Crystal  Symmetry  Case  Theory  Remark  Result
LiHgPO₄  P4̄2₁m, tetragonal  mobile holes (h⁺)  HSE06 + spin-orbit coupling  -  Seebeck coefficient at 600 K (doping 1e+18 per cm³) 777 μV/K; Seebeck coefficient at 600 K (doping 1e+19 per cm³) 578 μV/K; Seebeck coefficient at 600 K (doping 1e+20 per cm³) 380 μV/K; Seebeck coefficient at 600 K (doping 1e+21 per cm³) 185 μV/K
BaPd₄Si₁₂  Im3̄, cubic  -  DFT-r2SCAN  -  permittivity at 633 nm (ε1) 0.52; permittivity at 633 nm (ε2) 21
wurtzite GaN  P6₃mc, hexagonal  nitrogen–gallium divacancy (V_N–V_Ga)  DFT-HSE06  a lower state of v_Ga–v_N(+2) may be missing  binding energy (positive if they attract) (v_Ga(+1) + v_N(+1) → v_Ga–v_N(+2)) 2.19 eV
C22H36N6NiO2S4  P-1  -  r2SCAN+rVV10  -  energy above hull 136 meV/atom; cohesive energy 4.48 eV/atom; density 1.52 g/cm³
CuRuO(AsO₄)  P1̄, triclinic  -  DFT-r2SCAN  -  energy of formation -1.1 eV/atom
D019 Ti3In  P63/mmc  (10-10) surface, 5.1 Å film  DFT (LDA)  -  density of states within about 0.2 eV of the Fermi level 1.292 states/eV per atom
FrCs₅H₂F₄  C2/m, monoclinic  -  r2SCAN+D3(BJ)-ATM  -  mean electronic relative permittivity 2.493; long-wavelength refractive index (mean over directions) 1.579
Zr2TiGa2  P4/mbm  (101) surface, 11.6 Å film  DFT-r2SCAN  -  calculated band gap 0.0 eV